DFT results

Within DFT-r2SCAN, Y2MgZn4Al3 (P-4m2) is found to have a heat of formation of -0.38 eV per atom.
Within DFT-r2SCAN, CrNi6Pd (P4/mmm) is found to have a magnetic moment of 0.42 μB/atom.
Ag2NiF6 (P42/mnm) was studied in r2SCAN+U, where its heat of formation equals -1.61 eV per atom.
Within r2SCAN+rVV10, Ta3TeI4Cl3 (P3m1) is found to have a conduction-band effective mass parallel to the ab plane of 3.1 m_0 and an electron effective mass along the c axis of 1.2 m_0.
Within DFT-HSE06, SnPAsO6 (P312) (cell parameters taken from SnVAsO6) (remark: without LO-TO splitting) is found to have an ω_max(Γ) of 880 cm⁻¹.
Within DFT-HSE06, PbFeIn2O6 (R3) is found to have a magnitude of the largest Fe magnetic moment within atomic spheres of 4.00 μB and a magnitude of the largest Pb magnetic moment within atomic spheres of 0.12 μB.
CdRhSi2 (P4/nmm) (on the lattice of ZnRhSi2) was studied in DFT (LDA), where its N(E) within ~0.2 eV of EF equals 0.272 states/eV per atom.
Fe3GaN (Cmcm) was studied in DFT-HSE06 (remark: doubtful), where its average volume per atom equals 12.3 Å³ per atom.
YRhP (I41md) was studied in PBEsol+U+SOC, where its calculated band gap Eg equals 0.00 eV.
Within DFT-r2SCAN, BiInO4 (Cmmm) is found to have a mean Bader charge on bismuth atoms of 2.63 e, a mean Bader charge on indium atoms of 2.04 e and a mean Bader charge on oxygen atoms of -1.17 e.
the SrRh2F11(110) surface (I4/mcm) (terminated by 4 F, with Rh2F4 beneath, from the bulk band edges) was studied in DFT-HSE06, where its surface ionization potential (IP) equals 9.73 eV.
Within DFT-r2SCAN, Gd2NH3 (Pn-3m) is found to have a calculated band gap Eg of 0.19 eV.